{"compound": "B3N2As", "space_group": "I-4m2", "method": "GFN1-xTB (tight binding)", "volume of the conventional unit cell [Å³]": 99.00, "number of atoms in the cell": 12}
{"compound": "Y3Ag", "space_group": "P4/mmm, tetragonal", "method": "DFT-HSE06", "unit cell volume (Z = 1) [Å³]": 117.4, "volume per atom [Å³]": 29.34}
{"compound": "BaAl2B2O7", "space_group": "R32, rhombohedral", "method": "DFT-PBEsol", "cell volume V (hexagonal axes, Z = 3) [Å³]": 533.6, "volume per atom [Å³]": 14.82}
{"compound": "Ba5SrS6", "space_group": "C2/m", "method": "SevenNet-0 (machine-learned potential)", "unit-cell volume [Å³]": 781.7, "number of formula units Z": 2}
{"compound": "Sr3PbS", "space_group": "Pm-3m", "method": "DFT-PBEsol", "unit-cell volume (5 atoms) [Å³]": 176.5}
{"compound": "AuPbBi", "space_group": "F-43m", "method": "DFT-PBEsol", "volume of the conventional unit cell [Å³]": 333.6, "number of formula units Z": 4}
{"compound": "TlCrV2O8", "space_group": "P21/m, monoclinic", "method": "PBE+U", "unit-cell volume [Å³]": 362.9, "number of formula units Z": 2}
{"compound": "B1 ZnO", "method": "DFT-r2SCAN", "remark": "doubtful", "unit cell volume (Z = 4) [Å³]": 78.32}
{"compound": "InGaAl2Sb2As2", "space_group": "Cm, monoclinic", "method": "DFT-HSE06", "unit cell volume [Å³]": 352.1, "number of formula units Z": 2, "volume per atom [Å³]": 22.01}
{"compound": "Cd7S2Se2Te3", "space_group": "C2/m, monoclinic", "method": "PET-OMat-S (machine-learned potential)", "unit-cell volume [Å³]": 706.1, "number of formula units Z": 2}
{"compound": "CSiO4", "space_group": "P-6m2, hexagonal", "method": "MACE-MPA-0 (machine-learned potential)", "unit cell volume (Z = 2) [Å³]": 162.5, "volume per atom [Å³]": 13.54}
{"compound": "CuSn3", "space_group": "P63/mmc, hexagonal", "method": "DFT-PBEsol", "unit-cell volume [Å³]": 188.7, "number of formula units Z": 2}